Ag2ScTi2S6 in P-31m by r2SCAN → energy above hull 47 meV/atom, cohesive energy 4.65 eV/atom, states at Fermi level 0.45 per eV per atom, unenhanced Sommerfeld coefficient 11.8 mJ/(mol K²), density 4.26 g/cm³
La4Ru2Zn in R-3m, rhombohedral by r2SCAN → energy above hull 91 meV/atom, cohesive energy 4.52 eV/atom, states at Fermi level 0.74 per eV per atom, unenhanced Sommerfeld coefficient 12.25 mJ/(mol K²), density 7.07 g/cm³
Sr4Au2O in I4/mmm, tetragonal by r2SCAN → energy above hull 72 meV/atom, cohesive energy 3.68 eV/atom, states at Fermi level 0.37 per eV per atom, unenhanced Sommerfeld coefficient 6.09 mJ/(mol K²), density 6.32 g/cm³, formation energy with spin-orbit coupling -1.279 eV/atom
neodymium borate (NdBO3) in P-1, triclinic by r2SCAN → vibrational entropy (50 K) 6.0 J/(mol K), vibrational entropy (100 K) 23.0 J/(mol K), vibrational entropy (200 K) 58.5 J/(mol K), vibrational entropy (298 K) 88.5 J/(mol K), vibrational entropy (600 K) 155.0 J/(mol K), vibrational entropy (1000 K) 212.5 J/(mol K)
hcp zinc metal (Zn) in P6_3/mmc, hexagonal by r2SCAN → isochoric heat capacity (50 K) 10.7 J/(mol K), isochoric heat capacity (100 K) 18.9 J/(mol K), isochoric heat capacity (200 K) 23.1 J/(mol K), isochoric heat capacity (298 K) 24.1 J/(mol K), isochoric heat capacity (600 K) 24.7 J/(mol K), isochoric heat capacity (1000 K) 24.9 J/(mol K); vs experiment: heat capacity = 25.2 J/(mol K) (298 K, cast)
Y2CoAl in P4/mmm, tetragonal, (110) face, slab thickness = 4.8 Å by PBEsol+DMFT → electronic heat capacity coefficient γ 14.336 mJ/(mol K²)
Ba2Sc2O5 in Pnma by r2SCAN → isochoric heat capacity (50 K) 37.8 J/(mol K), isochoric heat capacity (100 K) 91.8 J/(mol K), isochoric heat capacity (200 K) 158.4 J/(mol K), isochoric heat capacity (298 K) 187.2 J/(mol K), isochoric heat capacity (600 K) 213.3 J/(mol K), isochoric heat capacity (1000 K) 220.5 J/(mol K)
Mg2Pt3O8 in C2/m, monoclinic by r2SCAN → vibrational entropy (50 K) 13 J/(mol K), vibrational entropy (100 K) 48 J/(mol K), vibrational entropy (200 K) 133 J/(mol K), vibrational entropy (298 K) 214 J/(mol K), vibrational entropy (600 K) 403 J/(mol K), vibrational entropy (1000 K) 560 J/(mol K)
groatite (NaCaMn2(HPO4)2(PO4)) by r2SCAN+U → isochoric heat capacity (50 K) 52 J/(mol K), isochoric heat capacity (100 K) 145 J/(mol K), isochoric heat capacity (200 K) 262 J/(mol K), isochoric heat capacity (298 K) 332 J/(mol K), isochoric heat capacity (600 K) 437 J/(mol K), isochoric heat capacity (1000 K) 483 J/(mol K)
TiAgAl5 in P4/mmm, tetragonal by PBEsol+DMFT → electronic heat capacity coefficient γ 7.119 mJ/(mol K²)
Co2AuSn4 in R-3m, rhombohedral by PBEsol+DMFT → electronic heat capacity coefficient γ 10.493 mJ/(mol K²)
NiPu2ZrS5 in Cmc2_1, orthorhombic by r2SCAN → energy above hull 2 meV/atom, cohesive energy 5.33 eV/atom, states at Fermi level 0.09 per eV per atom, unenhanced Sommerfeld coefficient 1.98 mJ/(mol K²), density 7.52 g/cm³, formation energy with spin-orbit coupling -1.796 eV/atom
Ta2W3, (001) film, about 8 Å thick ({100} on the underlying cubic axes), with Mo for the outermost W by PBEsol+DMFT → electronic heat capacity coefficient γ 17.450 mJ/(mol K²)
LaNi2BiAs in P4/nmm, tetragonal, (100) face, slab thickness = 4.4 Å by PBEsol+DMFT → electronic heat capacity coefficient γ 8.180 mJ/(mol K²)
VRhNiZn in P4mm, tetragonal, (110) face, slab thickness = 5.7 Å by PBEsol+DMFT → electronic heat capacity coefficient γ 10.840 mJ/(mol K²)
Ru2Ga13 in P-1 by r2SCAN → energy above hull 85 meV/atom, cohesive energy 3.43 eV/atom, states at Fermi level 0.25 per eV per atom, unenhanced Sommerfeld coefficient 8.7 mJ/(mol K²), density 7.36 g/cm³
Hf2WPd in P4/mmm, +1.5% uniaxial strain along [110] by PBEsol+DMFT → electronic heat capacity coefficient γ 6.660 mJ/(mol K²)
elemental ruthenium (Ru) in P6_3/mmc, hexagonal by r2SCAN → energy above hull 89 meV/atom, cohesive energy 6.21 eV/atom, states at Fermi level 1.06 per eV per atom, unenhanced Sommerfeld coefficient 2.49 mJ/(mol K²), density 12.4 g/cm³; vs experiment: Ru (A3, P63/mmc): Sommerfeld coefficient = 2.8 mJ/(mol K²); Ru (close-packed hexagonal, P63/mmc): density = 12.37 g/cm³ (298 K); Ru (hcp, P63/mmc): cohesive energy = 6.615 eV per atom (0 K)
Au3In2Si in Cmcm by r2SCAN → energy above hull 40 meV/atom, cohesive energy 3.44 eV/atom, states at Fermi level 0.26 per eV per atom, unenhanced Sommerfeld coefficient 3.66 mJ/(mol K²), density 11.49 g/cm³, formation energy with spin-orbit coupling -0.169 eV/atom
Ca2YNi9 in R-3m, rhombohedral by r2SCAN → energy above hull 1 meV/atom, cohesive energy 4.39 eV/atom, states at Fermi level 0.63 per eV per atom, unenhanced Sommerfeld coefficient 17.9 mJ/(mol K²), density 6.84 g/cm³
Zr5FeBi2 in Pbam, orthorhombic by r2SCAN → energy above hull 90 meV/atom, cohesive energy 4.98 eV/atom, states at Fermi level 0.59 per eV per atom, unenhanced Sommerfeld coefficient 11.12 mJ/(mol K²), density 8.54 g/cm³, formation energy with spin-orbit coupling -0.247 eV/atom
In2Se in P63/mmc by r2SCAN+rVV10 → energy above hull 74 meV/atom, cohesive energy 3.03 eV/atom, states at Fermi level 0.28 per eV per atom, unenhanced Sommerfeld coefficient 2.01 mJ/(mol K²), density 6.22 g/cm³; vs experiment: In2Se (phase not stated): density = 6.17 g/cm³
bulk Cu2Sb by r2SCAN → volume change on forming from the elements -11.1 %, heat of formation 8.58 kJ/mol, energy above competing phases 8.7 kJ/mol
Zr3ScFe2Pd2 in I4mm, tetragonal by PBEsol+DMFT → electronic heat capacity coefficient γ 33.376 mJ/(mol K²)